Calculated properties

At the PBEsol level, AlCoMnRh (#216) shows a unit cell volume (16 atoms) of 196.2 Å³.

According to TM, HgTe (#136) has a unit cell volume (8 atoms) of 294.4 Å³.

According to r2SCAN, Cu₃Ta (#221) has a unit cell volume of 53.94 Å³ and a number of formula units Z of 1.

At the HSE06+D3 level, As₂CaIn₄Sb₂Sr (#11) shows a unit cell volume (20 atoms) of 572.8 Å³.

At the r2SCAN level, B₂C₂ReW₂ (#186) shows a unit cell volume of 137.9 Å³ and a number of formula units Z of 2.

According to PBEsol, Ca2DyS3 (P-3m1) has a unit cell volume of 131.0 Å³, a number of formula units Z of 1 and a volume per atom of 21.83 Å³.

At the PBEsol level, tetragonal PbTiO3 (P4mm) shows a unit cell volume of 63.51 Å³ and a number of atoms in the cell of 5.

According to B3LYP, O₂Ru (#136) has a unit cell volume of 64.62 Å³ and a number of formula units Z of 2.

According to r2SCAN+D3(BJ), CdP₄Si₂Zn (#82) has a unit cell volume of 316.3 Å³ and a number of formula units Z of 2.

At the PBEsol level, γ-CuTi shows a unit cell volume (Z = 2) of 55.27 Å³.

At the OFR2 level, AuCa₂Pd (#71) shows a unit cell volume of 176.1 Å³ and a number of atoms in the cell of 8.

At the r2SCAN level, CoGe₂Ni (#26) shows a unit cell volume of 104.8 Å³, a number of formula units Z of 2 and a volume per atom of 13.10 Å³.

At the r2SCAN level, NaReN2 (R3m) shows a unit cell volume (hexagonal axes) of 126.0 Å³ and a number of formula units Z of 3.

At the PBEsol level, CSi₄Sn (#8) shows a unit cell volume (12 atoms) of 223.5 Å³ and a volume per atom of 18.63 Å³.

At the r2SCAN level, C₅O₄Zr₈ (#11) shows a unit cell volume (Z = 2) of 429.1 Å³.

At the PBEsol level, Cl₆MgTi (#148) shows a unit cell volume (hexagonal axes, 24 atoms) of 529.8 Å³.

According to r2SCAN+rVV10, F₆PbTh (#51) has a unit cell volume (Z = 2) of 228.8 Å³.

At the r2SCAN+rVV10 level, Ge₂Sb₃ScTe₈ (#8) shows a unit cell volume (28 atoms) of 845.0 Å³.

According to PBEsol, Fe2Co3Ge (C2/m) has a unit cell volume (12 atoms) of 133.3 Å³.

At the PBEsol level, AlNiRhTi (#216) shows a unit cell volume of 211.6 Å³ and a number of atoms in the cell of 16.

At the r2SCAN level, LiZnAsO4 (I-4) shows a unit cell volume (Z = 2) of 179.5 Å³.

According to r2SCAN, MoNb₂Ta₃ (#65) has a unit cell volume (12 atoms) of 210.8 Å³.

According to PBEsol, Y2Ni2Al (Immm) has a unit cell volume (Z = 2) of 181.6 Å³ and a volume per atom of 18.16 Å³.

According to HSEsol, hexagonal B₂Nb has a unit cell volume of 26.99 Å³ and a number of formula units Z of 1.

According to r2SCAN, LuO₃Y (#194) has a unit cell volume of 146.3 Å³, a number of formula units Z of 2 and a volume per atom of 14.63 Å³.

At the vdW-DF-C09 level, ordered InTe₀.₅Se₀.₅ (#160) shows a unit cell volume (hexagonal axes) of 389.1 Å³, a number of atoms in the cell of 12 and a volume per atom of 32.42 Å³.

At the HSE06 level, Ca2V2O7 (P-1) shows a unit cell volume of 292.2 Å³ and a number of formula units Z of 2.

According to LDA, CaO₂Zn (#115) has a unit cell volume of 49.84 Å³, a number of atoms in the cell of 4 and a volume per atom of 12.46 Å³.

At the r2SCAN level, Y6RhS5 (C2/m) shows a unit cell volume (Z = 2) of 521.3 Å³ and a volume per atom of 21.72 Å³.

At the LDA level, GeSi₅ (#156) shows a unit cell volume of 119.4 Å³ and a number of atoms in the cell of 6.

At the r2SCAN+rVV10 level, Cs₂PSbYb₂ (#99) shows a unit cell volume of 223.8 Å³ and a number of atoms in the cell of 6.

According to r2SCAN, AlCr₄ (#166) has a unit cell volume (hexagonal axes) of 198.2 Å³ and a number of atoms in the cell of 15.